Calculated properties

Compound	Space group	System	Method	Remark	Specific surface energy [J m-2]
La4PdNi(101) slab	P4/mcc	t_film = 7.1 Å	HSE06	doubtful: it includes the strain energy of another functional's geometry	0.75
SrCuSb	P63/mmc	(10-12) surface, ending in CuSb over 2 Sr	r²SCAN+rVV10	-	0.89